CaYSn2 intermetallic (No. 38); BEEF-vdW; volume of the unit cell 233.9 Å³; number of formula units Z 2
C28H34N8O8S2 (No. 2); r2SCAN+rVV10; cell volume V 751.2 Å³; number of atoms in the cell 80
RuIr2 intermetallic (No. 71); DFT-PBEsol; volume of the unit cell (Z = 2) 82.79 Å³; volume per atom 13.80 Å³
Ti2MoGa intermetallic (No. 123); DFT-PBEsol; unit cell volume (4 atoms) 61.34 Å³
AlInTe2 (aluminum indium telluride) (No. 8); DFT (LDA); volume of the conventional unit cell 214.7 Å³; number of formula units Z 2
BaSrBi4O12 (barium strontium bismuth oxide) (No. 10); DFT-PBE; cell volume 314.7 Å³; number of atoms in the cell 18
rocksalt thulium monoarsenide; revPBE; conventional cell volume 193.0 Å³; number of atoms in the cell 8
CsMnN3O6 (No. 146); r2SCAN+U; conventional cell volume (hexagonal axes, 33 atoms) 459.4 Å³
W2Mo5Tc4RuAl2 (P4/mmm); DFT-PBEsol; cell volume 205.2 Å³; number of atoms in the cell 14; volume per atom 14.66 Å³
InAl2GaAs2Bi2 (Cm); PET-MAD-S 1.6 (machine-learned potential); volume of the unit cell (16 atoms) 458.3 Å³; volume per atom 28.64 Å³
NaScOsH6 (sodium scandium osmium hydride) (No. 216); DFT-r2SCAN; conventional cell volume 310.0 Å³; number of atoms in the cell 36
NiAgIn4 intermetallic (No. 97); DFT-r2SCAN; volume of the conventional unit cell 242.7 Å³; number of formula units Z 2
HgZn2Te3 (Cc); DFT-r2SCAN; cell volume (24 atoms) 735.6 Å³
Ti8GaN4 (I4/m); DFT-PBEsol; unit cell volume (26 atoms) 318.4 Å³
Mo2NiRh6 intermetallic (No. 12); DFT-r2SCAN; unit cell volume 246.8 Å³; number of atoms in the cell 18; volume per atom 13.71 Å³
Dy2CoP2 (dysprosium cobalt phosphide) (No. 164); DFT-PBE; cell volume (Z = 2) 190.8 Å³